Calculations on Zr2Co2Ga (space group C2/c) with r2SCAN yield a Neel temperature of 157 K, a mean field temperature of 387 K, a Curie Weiss temperature of 221 K, a magnon bandwidth of 671 meV and a fastest magnon speed of 42 km/s.